Simulation summary

compound; space group; method; result
trigonal B2AsSb; P3m1, trigonal; DFT (PBEsol); unit cell volume (4 atoms) 63.02 Å³
triclinic CuMoTe2S6; P1, triclinic; r2SCAN+rVV10; "unit cell volume 1938 Å³; number of atoms in the cell 80"